Calculations on trigonal La6MgGe2S14 (P3, trigonal) with DFT-r2SCAN yield an isochoric heat capacity (50 K) of 143 J/(mol K), an isochoric heat capacity (100 K) of 324 J/(mol K), an isochoric heat capacity (200 K) of 478 J/(mol K), an isochoric heat capacity (298 K) of 524 J/(mol K), an isochoric heat capacity (600 K) of 561 J/(mol K) and an isochoric heat capacity (1000 K) of 568 J/(mol K).
Calculations on orthorhombic Na2GdCl5 (Pnma, orthorhombic) with DFT-r2SCAN yield an isochoric heat capacity (50 K) of 80.0 J/(mol K), an isochoric heat capacity (100 K) of 144.0 J/(mol K), an isochoric heat capacity (200 K) of 181.6 J/(mol K), an isochoric heat capacity (298 K) of 191.2 J/(mol K), an isochoric heat capacity (600 K) of 197.6 J/(mol K) and an isochoric heat capacity (1000 K) of 198.4 J/(mol K).
Calculations on MgTiNi2Bi2 (I-42d) with DFT-r2SCAN yield an isochoric heat capacity (50 K) of 41.4 J/(mol K), an isochoric heat capacity (100 K) of 93.0 J/(mol K), an isochoric heat capacity (200 K) of 130.8 J/(mol K), an isochoric heat capacity (298 K) of 140.4 J/(mol K), an isochoric heat capacity (600 K) of 147.6 J/(mol K) and an isochoric heat capacity (1000 K) of 148.8 J/(mol K).
Calculations on RbAlF4 (Pmmn) with DFT-r2SCAN yield an isochoric heat capacity (50 K) of 29.4 J/(mol K), an isochoric heat capacity (100 K) of 60.6 J/(mol K), an isochoric heat capacity (200 K) of 100.8 J/(mol K), an isochoric heat capacity (298 K) of 121.2 J/(mol K), an isochoric heat capacity (600 K) of 141.0 J/(mol K) and an isochoric heat capacity (1000 K) of 146.4 J/(mol K).
With DFT-r2SCAN, we obtain for monoclinic ErTaO4 (erbium tantalate) (P2/c, monoclinic) an isochoric heat capacity (50 K) of 19.2 J/(mol K), an isochoric heat capacity (100 K) of 49.2 J/(mol K), an isochoric heat capacity (200 K) of 90.0 J/(mol K), an isochoric heat capacity (298 K) of 113.4 J/(mol K), an isochoric heat capacity (600 K) of 138.0 J/(mol K) and an isochoric heat capacity (1000 K) of 145.2 J/(mol K).
With DFT-r2SCAN, we obtain for tetragonal EuCrO4 (I4_1/amd, tetragonal) an isochoric heat capacity (50 K) of 24.6 J/(mol K), an isochoric heat capacity (100 K) of 58.2 J/(mol K), an isochoric heat capacity (200 K) of 94.8 J/(mol K), an isochoric heat capacity (298 K) of 114.0 J/(mol K), an isochoric heat capacity (600 K) of 137.4 J/(mol K) and an isochoric heat capacity (1000 K) of 144.6 J/(mol K).
With r2SCAN+U, we obtain for rhombohedral MnHfF6 (R-3, rhombohedral) an isochoric heat capacity (50 K) of 48.0 J/(mol K), an isochoric heat capacity (100 K) of 98.4 J/(mol K), an isochoric heat capacity (200 K) of 148.8 J/(mol K), an isochoric heat capacity (298 K) of 171.2 J/(mol K), an isochoric heat capacity (600 K) of 191.2 J/(mol K) and an isochoric heat capacity (1000 K) of 196.0 J/(mol K).
Calculations on beta-platinum dioxide (PtO2) with DFT-r2SCAN yield an isochoric heat capacity (50 K) of 5.7 J/(mol K), an isochoric heat capacity (100 K) of 18.6 J/(mol K), an isochoric heat capacity (200 K) of 39.0 J/(mol K), an isochoric heat capacity (298 K) of 52.2 J/(mol K), an isochoric heat capacity (600 K) of 67.5 J/(mol K) and an isochoric heat capacity (1000 K) of 72.0 J/(mol K).
With DFT-r2SCAN, we obtain for bcc chromium (Cr) an isochoric heat capacity (50 K) of 2.0 J/(mol K), an isochoric heat capacity (100 K) of 10.5 J/(mol K), an isochoric heat capacity (200 K) of 19.6 J/(mol K), an isochoric heat capacity (298 K) of 22.3 J/(mol K), an isochoric heat capacity (600 K) of 24.3 J/(mol K) and an isochoric heat capacity (1000 K) of 24.7 J/(mol K). Experimentally, it has a heat capacity of 23.3 J/(mol K) (bcc, 293 K).
Calculations on tetragonal BaNi2Sn2O7 (I4/mmm, tetragonal) with r2SCAN+U yield an isochoric heat capacity (50 K) of 35 J/(mol K), an isochoric heat capacity (100 K) of 104 J/(mol K), an isochoric heat capacity (200 K) of 196 J/(mol K), an isochoric heat capacity (298 K) of 240 J/(mol K), an isochoric heat capacity (600 K) of 281 J/(mol K) and an isochoric heat capacity (1000 K) of 293 J/(mol K).
With DFT-r2SCAN, we obtain for rhombohedral RbCd(NO2)3 (R3, rhombohedral) an isochoric heat capacity (50 K) of 72 J/(mol K), an isochoric heat capacity (100 K) of 132 J/(mol K), an isochoric heat capacity (200 K) of 176 J/(mol K), an isochoric heat capacity (298 K) of 197 J/(mol K), an isochoric heat capacity (600 K) of 236 J/(mol K) and an isochoric heat capacity (1000 K) of 257 J/(mol K).
With DFT-r2SCAN, we obtain for cubic ScAuGe (F-43m, cubic) an isochoric heat capacity (50 K) of 23.1 J/(mol K), an isochoric heat capacity (100 K) of 48.3 J/(mol K), an isochoric heat capacity (200 K) of 66.0 J/(mol K), an isochoric heat capacity (298 K) of 70.5 J/(mol K), an isochoric heat capacity (600 K) of 73.8 J/(mol K) and an isochoric heat capacity (1000 K) of 74.4 J/(mol K).